Computed values

formula, symmetry, functional, atomic volume [Å³ per atom]
Ca2MgIn3Zn6, I4mm, PBEsol, 20